DFT results

Within PBEsol+DMFT, Mn12Sn5 (space group R32) (keeping the Mn12Ge5 lattice) is found to have an electronic specific heat coefficient of 176.8 mJ/(mol K²).
Within r²SCAN, BaPdAg2 (space group Cmcm) is found to have an energy above hull (E_hull) of 57 meV per atom, a cohesive energy Ec of 3.28 eV atom⁻¹, a DOS at EF of 0.33 per eV per atom, a band value of the electronic specific heat coefficient of 3.12 mJ/(mol K²) and a mass density of 7.67 g/cm^3.